DFT results

Compound & Space group & Method & Remark & Result \\
\hline
ordered In$_{0.6}$Al$_{0.4}$As & #160 & LDA & - & conventional cell volume (hexagonal axes) 763.2 Å³; number of atoms in the cell 30; volume per atom 25.44 Å³ \\
Cs$_4$TlBr$_6$ & #128 & r²SCAN+rVV10 & - & conventional cell volume 863.1 Å³; number of atoms in the cell 22; volume per atom 39.23 Å³ \\
ordered Sc$_{0.6}$In$_{0.4}$N & #71 & SevenNet-0 (machine-learned potential) & - & conventional cell volume 242.1 Å³; number of atoms in the cell 20 \\
SrAcAlSnO$_6$ & #146 & HSE & - & conventional cell volume (hexagonal axes) 368.1 Å³; number of formula units Z 3 \\
Cd$_2$Mn$_3$SSe$_4$ & #160 & r²SCAN & not the ground state & conventional cell volume (hexagonal axes) 787.6 Å³; number of formula units Z 3; volume per atom 26.25 Å³ \\
CsRb$_3$P$_2$I$_{10}$ & #25 & LDA & - & conventional cell volume 662.4 Å³; number of formula units Z 1 \\
VCr$_2$ReB$_4$ & #44 & GGA-PBE & - & conventional cell volume (Z = 2) 143.4 Å³; volume per atom 8.960 Å³ \\
BaOsFeO$_6$ & #149 & GGA-PBEsol & doubtful & conventional cell volume 126.4 Å³; number of atoms in the cell 9 \\
Ti$_3$WZn$_2$ & #123 & HSE & - & conventional cell volume 94.56 Å³; number of formula units Z 1 \\
HfMnIr$_2$ & #225 & r²SCAN & - & conventional cell volume (Z = 4) 253.3 Å³ \\
Mg$_2$Pd$_4$Pt$_2$B & #139 & PET-OMat-S (machine-learned potential) & - & conventional cell volume (18 atoms) 268.1 Å³ \\
NaCaSb & #216 & PET-MAD-S 1.6 (machine-learned potential) & - & conventional cell volume 395.8 Å³; number of atoms in the cell 12; volume per atom 32.98 Å³ \\
K$_7$P$_3$ & #11 & r²SCAN+rVV10 & - & conventional cell volume 688.4 Å³; number of atoms in the cell 20 \\
Cs$_2$CdCrCl$_6$ & #123 & r²SCAN+rVV10 & - & conventional cell volume 267.6 Å³; number of formula units Z 1 \\
CaRh$_3$GaGe & #187 & rev-vdW-DF2 & - & conventional cell volume 103.4 Å³; number of atoms in the cell 6 \\
CuBiTiS$_4$ & #74 & r²SCAN+rVV10 & - & conventional cell volume 575.9 Å³; number of formula units Z 4 \\